[rev-vdW-DF2] Ni2Cl3Br in C2/m: cell volume = 493.1 Å³, number of formula units Z = 4, volume per atom = 20.55 Å³
[HSE06 hybrid DFT] MgVPO6 in Cm, No. 8: cell volume = 218.3 Å³, number of atoms in the cell = 18
[PET-OMat-S (machine-learned potential)] NiAuIn4 in P4/mmm: cell volume (6 atoms) = 134.1 Å³, volume per atom = 22.35 Å³
[r2SCAN+rVV10] PbCdIn2Br6 in P4mm, No. 99: cell volume (Z = 1) = 364.1 Å³
[WC] NiGe in P213: cell volume (8 atoms) = 102.7 Å³
[DFT (PBE)] TiTaGe2 in Amm2, No. 38: cell volume = 134.9 Å³, number of formula units Z = 2
[DFT (PBE)] InGaSc2N4 in P3m1, No. 156: cell volume = 113.7 Å³, number of formula units Z = 1
[r2SCAN+D3(BJ)] MgCdZn3S5 in R3m, No. 160: cell volume (hexagonal axes) = 628.1 Å³, number of formula units Z = 3, volume per atom = 20.94 Å³
[r2SCAN meta-GGA] YHfTaO6 in P2_1/c, No. 14: cell volume (36 atoms) = 448.6 Å³
[DFT (PBEsol)] W2IrCo in P4/mmm: cell volume (Z = 1) = 55.04 Å³, volume per atom = 13.76 Å³
[r2SCAN+U] Mg30NiVO32 in P4/mmm, No. 123: cell volume = 596.5 Å³, number of atoms in the cell = 64, volume per atom = 9.320 Å³
[HSE06+D3] Cd9(OH)2I2Cl4F10 in P-3m1: cell volume (29 atoms) = 491.3 Å³, volume per atom = 16.94 Å³
[DFT (PBE)] ZrSiC2 in R3m, No. 160: cell volume (hexagonal axes, 12 atoms) = 161.6 Å³
[r2SCAN meta-GGA] GaB2NP2 in P3m1, No. 156: cell volume = 70.64 Å³, number of formula units Z = 1
[r2SCAN+rVV10] C10H11BrO2 in P2_1, No. 4: cell volume = 451.7 Å³, number of formula units Z = 2
[r2SCAN+rVV10] CaCdVO3Te in P2_1, No. 4: cell volume = 1226 Å³, number of atoms in the cell = 70
[r2SCAN meta-GGA] Ti5O4N3 in C2/m, No. 12: cell volume = 249.8 Å³, number of atoms in the cell = 24
[DFT (PBEsol)] NbCoPb in F-43m, No. 216: cell volume (Z = 4) = 214.0 Å³, volume per atom = 17.83 Å³
[r2SCAN meta-GGA] Nb6WRh in Pm-3, No. 200: cell volume = 139.1 Å³, number of atoms in the cell = 8
[LAK] In2AlGaP3As in Amm2, No. 38: cell volume = 390.0 Å³, number of atoms in the cell = 16
[optB88-vdW] matlockite-type BaFBr: cell volume = 156.2 Å³, number of formula units Z = 2, volume per atom = 26.04 Å³
[r2SCAN meta-GGA] Li2Mg2Hf3N6 in R-3m, No. 166: cell volume (hexagonal axes, 78 atoms) = 834.6 Å³
[DFT (PBEsol)] Ir4CuAlGa2 in Amm2: cell volume (Z = 4) = 427.3 Å³, volume per atom = 13.35 Å³
[r2SCAN meta-GGA] Ba2Pd3In6 in P-62m, No. 189: cell volume = 288.4 Å³, number of atoms in the cell = 11, volume per atom = 26.22 Å³
[DFT (PBEsol)] Na2GeMoN4 in I-4, No. 82: cell volume = 226.7 Å³, number of formula units Z = 2
[rev-vdW-DF2] Sn2(BF4)Cl3 in P31m: cell volume (10 atoms) = 191.4 Å³
[r2SCAN meta-GGA] CuMoO4 in P4_2/m, No. 84: cell volume (Z = 2) = 273.5 Å³
[HSE06 hybrid DFT] RbTlCu2H4 in F-43m, No. 216: cell volume (Z = 4) = 464.4 Å³
[DFT (PBEsol)] TaNb2CN2 in P-3m1: cell volume (6 atoms) = 64.09 Å³, volume per atom = 10.68 Å³
[PBEsol+D3(BJ)] ZnHgS2 in Pmn2_1, No. 31: cell volume = 168.8 Å³, number of formula units Z = 2, volume per atom = 21.10 Å³
[r2SCAN meta-GGA] Nb5AlSn3 in Cmcm, No. 63: cell volume (Z = 4) = 682.9 Å³
[AM05] In5NP2As2 in R3m: cell volume (hexagonal axes) = 749.9 Å³, number of atoms in the cell = 30